Simulation summary

Ni2Ag3 [R-3m, No. 166]
functional: LDA
remark: doubtful
magnetic moment per formula unit: 0.40 μB

Y3CdO [Pm-3m]
functional: r2SCAN+rVV10
magnetic moment per formula unit: 0.00 μB

LaGdGeN2O2 [P3m1]
functional: PBEsol
remark: another spin order may be lower
magnetic moment per formula unit: 7.0 μB

tetragonal FeTe [P4/nmm]
functional: PBE
remark: in its own antiferromagnetic order
magnetic moment per formula unit: 0.00 μB

CdMnSe2 [P3m1]
functional: rSCAN
remark: other calculations of this phase find no net moment
magnetic moment per formula unit: 5.0 μB

TaMoN [P4/nmm, No. 129]
functional: r2SCAN
magnetic moment per formula unit: 0.00 μB

CsRb3AuSb [Cmcm, No. 63]
functional: r2SCAN
magnetic moment per formula unit: 0.00 μB

GaAl31Sb38 [R3, No. 146]
functional: r2SCAN+rVV10
magnetic moment per formula unit: 0.00 μB

CuBe3AlO5 [R-3m, No. 166]
functional: r2SCAN+U
magnetic moment per formula unit: 0.00 μB

FePd2Se2 [Ibam, No. 72]
functional: r2SCAN
magnetic moment per formula unit: 0.00 μB

Ti2CoRuPt2Al2 [C222, No. 21]
functional: rSCAN
remark: another spin order may be lower
magnetic moment per formula unit: 1.77 μB

KAg3Sn4Ge3Si3As12 [R3, No. 146]
functional: r2SCAN+rVV10
magnetic moment per formula unit: 0.00 μB